Simulation summary

* ZrPtS4 in Cm: optB86b-vdW volume 19.9 Å³/atom
* Ca4GeN4 in P2_1/c: r2SCAN elastic constant (C46) 15.3 GPa
* CdNp2F11 in Ibam: r²SCAN+U nearest neighbours (Np–F) 2.12 Å, nearest neighbours (Cd–F) 2.32 Å
* CdZn2Se3 in P3m1, at 1.5 GPa: r2SCAN (remark: without LO-TO splitting) top optical phonon 236 cm-1
* Ti3GeN2 in P6_3/mmc: r2SCAN density 5.83 g/cm³, energy above competing phases 22 meV/atom, cohesive energy 6.09 eV/atom, states at Fermi level 0.42 per eV per atom
* YbIn(110) deposited on NbSi2(10-10): r²SCAN+rVV10 work of separation 2.41 J/m², shortest distance across 2.66 Å, contact potential -0.78 eV
* Ba6SbP3 in P2_1/m: r2SCAN net moment 0.00 μB/atom
* CuSbS3 in R-3: an optimally tuned hybrid (PBE-based) tuned share of exact exchange at short range 20.9 %, spread of the Wannier function that it's tuned on 2.21 Å²
* Er7Au2Te2 in C2/m: r2SCAN elastic constant (C11) 125 GPa, elastic constant (C12) 44.8 GPa, elastic constant (C13) 41.1 GPa, elastic constant (C22) 100 GPa, elastic constant (C23) 46.0 GPa, elastic constant (C33) 114 GPa
* Ca3Au4Zn2In2 in P-3m1: r2SCAN reflectance (450 nm) 60 %, reflectance (550 nm) 57 %, reflectance (633 nm) 61 %, reflectance (650 nm) 62 %
* Ba2Cu2Cd2S5 in C2/m, nitrogen incorporated on the sulfur sublattice (NS), 4i Wyckoff site with reduced coordinates (0.13, 0, 0.44): HSE06 transition level above valence band (0/-1) 0.64 eV, transition level below conduction band (0/-1) 1.55 eV
* Bi8In4Nb3ReO28 in P1: HSE06 computed band gap 1.63 eV